With r²SCAN, we obtain for Y4ZrRh3 (space group I4/mcm) a Drude plasma energy ħΩ_p of 2.05 eV, a r.m.s. Fermi speed of 2.09 ×10⁵ m/s, a ρ0λ product of 26.7 ×10⁻¹⁶ Ω m², a lowest plasma frequency ωp of 2.01 eV, a max. plasma freq. of 2.07 eV and a ρλ along the most favorable axis of 26.5 ×10⁻¹⁶ Ω m². With r2SCAN+U+rVV10 shifted to the HSE06 gap, we obtain for monoclinic Cl₅KMo (space group C2/c, no. 15) a refractive index at 589 nm at 3° to the c axis of 1.94, a refractive index along the b axis at 589 nm of 2.22 and a n(589 nm) nearly ⊥ bc of 2.23. Calculations on the 2D heterostructure MoTeS/W₀.₂₅Mo₀.₇₅Te₂ with r2SCAN+rVV10 with HSE06 band edges (remark: this method failed a lab check: barrier for holes) yield a valence band offset Ev(Mo₀.₇₅W₀.₂₅Te₂) − Ev(MoTeS) of 1.083 eV. Calculations on tetragonal N₁₁Si₆Y₃ (space group P4bm, no. 100) with r2SCAN+U ΔSCF, scaled to measurement yield an estimated E_abs (Ce³⁺, lowest 4f→5d) of 2.43 eV. With r²SCAN, we obtain for monoclinic Ba₂GeO₄ (space group P2₁/c, no. 14) a ∂Eg/∂p of 97.9 meV/GPa, a theoretical ∂Eg/∂(ln V) of -6.66 eV, a theoretical hydrostatic deformation potential of the lowest direct gap (dE/d ln V) of -6.99 eV and a bulk modulus (K) of 68.0 GPa. Calculations on trigonal At₂GeTm₂ (space group P3̄m1, no. 164) with r2SCAN+rVV10 yield an E_form of -1.24 eV/atom. Calculations on monoclinic Ba₂CeO₆Th (space group P2₁/c, no. 14) with r²SCAN yield a total magnetic moment per atom of 0.00 μB per atom. Calculations on orthorhombic SnTa₅ (space group Cmmm, no. 65) with GGA-PBEsol yield an E_form of -0.04 eV/atom. With WC, we obtain for triclinic Ca₄Ge₃HfO₁₂ (space group P1̄, no. 2) (remark: doubtful: it includes the strain energy of another functional's geometry) an E_form of -2.68 eV/atom. Calculations on hexagonal B₂LaNi₈Zr (space group P6/mmm, no. 191) with r²SCAN yield a CIE L* of 83, an a* value of 0.00, a CIE 1976 b* coordinate of 1 and a C*ab of 1. Calculations on holes in BaSrMgSi2O7 (space group P21) with HSE06+SOC (remark: The holes are so heavy that they may hop rather than move in bands, which the calculation assumes) yield a peak thermoelectric power factor per relaxation time at 300 K of 12 ×10¹⁰ W/(m K² s), a peak thermoelectric power factor per relaxation time at 600 K of 15 ×10¹⁰ W/(m K² s) and a peak thermoelectric power factor per relaxation time at 900 K of 15 ×10¹⁰ W/(m K² s). With r2SCAN+rVV10, we obtain for Hf₅Te₄ (110) [I4/m]/MgSe (100) [Fm3̄m] (remark: this method failed a lab check: work of separation) a work of separation per unit area of 0.64 J/m2. Calculations on monoclinic AlNaSe₂ (space group C2/c, no. 15) with r²SCAN yield an electron effective mass at 2° from c* of 0.28 m0 and an electron effective mass perpendicular to that direction of 0.23 m0. Calculations on orthorhombic Al₁₀Ru₂Yb (space group Cmcm, no. 63) with r²SCAN yield a ⟨ε2^inter⟩ (800–2500 nm) of 32. Calculations on rhombohedral Al₁₂CuNi (space group R3̄, no. 148) (-0.5% uniaxial strain along [11-20]) with EAM (force field) yield a mean atomic volume of 15.9 Å3/atom. With r²SCAN, we obtain for orthorhombic Co₃Ni₅ (space group Cmmm, no. 65) a C44 of 137 GPa, a C55 of 174 GPa and a C66 of 144 GPa.